Crystal; Symmetry; Case; Method; Remark; Result
monoclinic ordered BeSnAs1.5P0.5; C2; -; AMSET without the carriers' screening of phonons (r²SCAN's bands fitted to HSE06's, with spin-orbit coupling); -; "polar optical phonon (POP) fraction of intrinsic electron scattering at 600 K 91 %; AMSET peak σS² along the most favourable axis divided by σS² along the least favourable axis at equal n-type doping and 600 K 1.0; maximum n-type power factor along the best axis at 600 K (AMSET) 42.6 μW/(cm K²); electrical conductivity at an electron concentration of 10¹⁹ cm⁻³ and 600 K (AMSET) 143 S/cm; electron mobility at n = 10¹⁹ cm⁻³ and 600 K (AMSET) 89 cm² V⁻¹ s⁻¹"
Li6Ni3Fe5CrO15; P-1; -; r²SCAN+U; -; calculated Eg 1.76 eV
amorphous Fe45Co28B15Zr12; -; -; r²SCAN; a learned potential made the glass; density 7.57 g/cm^3
zircon-type ZrSiO4; -; migration of the Ni interstitial, q=0; RPA+ on HSE06's orbitals; this method missed its lab check; migration energy along the [0 0 1] direction 0.03 eV
trigonal TiPtSTe3; P3m1; neutral Te vacancy (site 2 of 3), 24-atom host supercell; r²SCAN+rVV10; -; "DOS near EF (about ±0.4 eV) 0.578 states/eV per atom; spin polarization near the Fermi level 20.68 %; total spin magnetic moment of the cell 0.546 μ_B; maximum site-projected spin moment 0.292 μ_B"
orthorhombic Ca2MgAs2; Cmc21; temperature: 600 K; r²SCAN+rVV10; -; "upper cut-off frequency enclosing 50% of the integrated spectral thermal conductivity κ(ω) 53 1/cm; upper cut-off frequency enclosing 90% of the integrated spectral thermal conductivity κ(ω) 127 1/cm"
Ca2TeF2; I4/mmm; -; r²SCAN; -; "Ca phonon band center 188 1/cm; Te phonon band center 87 1/cm; F phonon band center 264 1/cm"
NaP4N7; Pmn21; -; r²SCAN; -; "energy above hull (E_hull) 9 meV atom⁻¹; cohesive energy (E_coh) 4.61 eV atom⁻¹; density 2.95 g/cm^3"